Formula	Space group	Case	Method	Remark	Binding energy of a single interstitial He atom [eV]	Relaxation volume of one He interstitial [Å^3]
CaTi2Nb4N10	Cm	interstitial He	DFT-r2SCAN	in a cell of 34 atoms	-0.49	0.9